rhombohedral Cd$_7$SSe$_5$Te in R3m, no. 160; r²SCAN; cell volume (hexagonal axes) 980.3 Å³; number of formula units Z 3; volume per atom 23.34 Å³